Calculated properties

Q: What does DFT-r2SCAN give for TiTa2AgZnSn2Ge (C2)?
A: The formation energy is -0.15 eV/atom.

Task: estimate the DFT-r2SCAN result for ordered BaCu₂Sn₀.₅Ge₁.₅ (P4̄m2).
Answer: resistivity times mean free path along worst axis 24.7 ×10⁻¹⁶ Ω m²

Q: What does DFT-HSE06 give for AgPdZr (P4/nmm)?
A: The formation energy is -0.47 eV/atom.

Q: What does DFT-r2SCAN give for Ga5RuO4 (P21/m)?
A: The magnetic moment is 0.00 μB/atom.

Task: estimate the DFT-r2SCAN result for Al₂Sr₃Si₂ (Immm).
Answer: plasma energy 2.3 eV, root mean square Fermi speed 0.47 ×10⁶ m/s, coupling weighted logarithmic mean phonon energy 18 meV, coupling weighted root mean square phonon energy 22 meV, lambda times mean square phonon energy 130 meV² and phonon energy below which half of lambda lies 20 meV

Task: estimate the DFT-r2SCAN result for Mg3Si2 (C2/c).
Answer: states at the Fermi level per eV per atom of its element (Si 3p) 0.24

Task: estimate the r2SCAN + SOC result for CuInSe2 (P-4m2) (remark: The undoped crystal's own electrons and holes change the coefficient by 10 μV/K or more up to 10¹⁹ per cm³ at 300 K, up to 10²⁰ at 600 K and up to 10²⁰ at 900 K, and the second set's often at heavier doping and lower temperature too. Those values, of which some even have their sign reversed, hang on the gap, and on giving electrons and holes the same relaxation time. r2SCAN usually makes a gap too narrow).
Answer: undoped conductivity over relaxation time (a, 300 K) 0.44 ×10¹⁸ per Ω m s, undoped conductivity over relaxation time (a, 600 K) 1.3 ×10¹⁸ per Ω m s, undoped conductivity over relaxation time (a, 900 K) 2.7 ×10¹⁸ per Ω m s, undoped conductivity over relaxation time (c, 300 K) 0.49 ×10¹⁸ per Ω m s, undoped conductivity over relaxation time (c, 600 K) 1.5 ×10¹⁸ per Ω m s and undoped conductivity over relaxation time (c, 900 K) 3.0 ×10¹⁸ per Ω m s

Task: estimate the r2SCAN+rVV10 shifted to the HSE06 gap result for NpAgLi₂Cl₈ (P1̄).
Answer: theoretical onset above band gap 0.27 eV, onset of direct absorption at 10 per μm 1.89 eV and efficiency of an ideal solar cell 0.5 μm thick by direct absorption 17.2 %

Q: What does r2SCAN+rVV10 give for SiO₂-Al₂O₃-CaO glass (18.3 mol% Al₂O₃ and 11.8 mol% CaO, balance SiO₂) (remark: a learned potential made the glass)?
A: The density is 2.44 g/cm³.

Q: What does DFT-r2SCAN give for GaCu₂Te₂S (Cc)?
A: The mean Bader basin volume (Cu) is 15.4 Å³, the mean Bader basin volume (Ga) is 16.3 Å³, the mean Bader basin volume (Te) is 34.5 Å³ and the mean Bader basin volume (S) is 24.3 Å³.

Task: estimate the r2SCAN+U+rVV10 result for ordered Na₀.₄Li₀.₆FeO₂ (Pna2₁).
Answer: theoretical least direct gap 3.51 eV

Q: What does r2SCAN+rVV10 give for NaCl-type tin monoarsenide?
A: The bulk modulus is 76 GPa.

Q: What does DFT-r2SCAN give for K₂SbO₆P (Pnma)?
A: The electrons per atom (filled shells, P 3p) is 1.1, the band centre from the valence band top (filled shells, P 3p) is -4.52 eV, the electrons per atom (filled shells, O 2p) is 5.1 and the band centre from the valence band top (filled shells, O 2p) is -2.42 eV.

Task: estimate the OFR2 result for Li₃Pt₇ (C2/m).
Answer: density of states within about 0.2 eV of the Fermi level 0.607 states/eV per atom

Task: estimate the DFT-r2SCAN result for FeDySi (P4/nmm).
Answer: resistivity times mean free path along worst axis 27.9 ×10⁻¹⁶ Ω m²

Task: estimate the DFT-r2SCAN result for ZnAuCuNi (F4̄3m).
Answer: volume 13.2 Å³/atom

Task: estimate the DFT-r2SCAN result for Hf₂La₂O₅Se₂ (I4/mmm).
Answer: isochoric specific heat at 298 K 0.268 J/(g K)

Task: estimate the DFT-r2SCAN result for YAu8Zn2 (C2/m).
Answer: unscreened plasma energy of free electrons 4.76 eV, least unscreened plasma energy over polarisations 4.43 eV, plasmonic quality −ε1/ε2 at 633 nm 0.73, sunlight absorbed by an opaque piece 30 %, daylight through a 10 nm film 22 % and width of hyperbolic range 0.00 eV

Q: What does r2SCAN+rVV10 give for HgCsBr₃ (C2/c)?
A: The nearest neighbours (Hg–Br) is 2.52 Å and the nearest neighbours (Cs–Br) is 3.62 Å.

Task: estimate the DFT-r2SCAN result for a neutral Ge vacancy in La2Rh3Ge (R-3m) (24-atom cell).
Answer: density of states within about 0.4 eV of the Fermi level 0.449 states/eV per atom

Task: estimate the r2SCAN+U result for NiP₂O₇ (P1̄).
Answer: electron effective mass 3.50 m_e

Task: estimate the DFT-r2SCAN result for La2PuO6 (Immm).
Answer: magnetisation 0.18 T

Task: estimate the DFT-r2SCAN result for Pd₆La₂SiB (R3̄m).
Answer: nearest neighbours (Pd–B) 2.10 Å, nearest neighbours (Pd–Si) 2.51 Å and nearest neighbours (La–Pd) 3.01 Å

Task: estimate the PBEsol+SOC result for BiBaN₃ (Pm3̄m).
Answer: density of states within about 0.2 eV of the Fermi level 1.107 states/eV per atom

Task: estimate the DFT-r2SCAN result for InAgPdTi (F4̄3m).
Answer: colour CIELAB (L*) 71, colour CIELAB (a*) -2, colour CIELAB (b*) -4 and colour CIELAB (C*) 4

Task: estimate the DFT-r2SCAN result for Ru₄Ti₃Si (Im3̄m).
Answer: root-mean-square Fermi velocity 7.01 10⁵ m/s, plasma frequency along a 3.10 eV, plasma frequency along b 3.10 eV and plasma frequency along c 3.10 eV

Task: estimate the DFT-r2SCAN result for TbAsSe (Pnma) (300 K) (remark: metallic, and in good metals electrons carry most of the heat; the lattice part leaves out scattering by electrons, so may be too high).
Answer: lattice thermal conductivity within one 100 nm grain (a) 2.0 W/(m K), lattice thermal conductivity within one 100 nm grain (b) 6.3 W/(m K) and lattice thermal conductivity within one 100 nm grain (c) 5.3 W/(m K)

Q: What does DFT-r2SCAN give for Ir₄Fe₃ (I4/mmm)?
A: The density is 16.59 g/cm³, the energy above competing phases is 40 meV/atom, the cohesive energy is 6.21 eV/atom and the states at Fermi level is 0.70 per eV per atom.

Q: What does r2SCAN+rVV10 give for germanium ditelluride (I4̄2d) (600 K)?
A: The lattice thermal conductivity within one 100 nm grain (a) is 0.47 W/(m K), the lattice thermal conductivity within one 100 nm grain (b) is 0.47 W/(m K) and the lattice thermal conductivity within one 100 nm grain (c) is 0.76 W/(m K).

Task: estimate the HSE06+BSE result for TaLaSr₂O₆ (C2/m) (biaxial ε∥ = -3%, (001) plane) (remark: doubtful).
Answer: binding energy of the lowest direct exciton 0.592 eV and refractive index at 589 nm with excitons 2.146

Task: estimate the DFT-r2SCAN result for CaPdZnGe2 (I-4m2).
Answer: formation energy -0.58 eV/atom

Task: estimate the DFT-r2SCAN result for the (10-1) surface of alpha-SnF2 (C2/c) (ending in F over F, from the bulk band edges).
Answer: surface ionization energy 5.57 eV